First-principles data

PdZnF5 [C2/c, #15]
functional: GW (G₀W₀@r2SCAN)
calculated min. direct gap: 2.40 eV
QP renormalization factor Z_VBM: 0.65
quasiparticle weight at the conduction band minimum: 0.63